DFT results

BEEF-vdW, on RPBE's structures gives the (100) face of Ni$_{3}$Si$_{2}$ (space group Cmcm, orthorhombic) an E$_{ads}$(H) from BEEF-vdW of -0.47 eV, an E$_{ads}$(S) from BEEF-vdW of -1.78 eV and a BEEF-vdW adsorption energy of H relative to that of S of 1.31 eV.